DFT results

With r²SCAN+rVV10, we obtain for AuCu3-type ThSn3 (Pm-3m) a magnetic moment per atom of 0.00 Bohr magnetons per atom.